{"compound": "wurtzite magnesium selenide", "method": "PBEsol", "cell volume V [Å³]": 104.6, "number of formula units Z": 2, "volume per atom [Å³]": 26.15}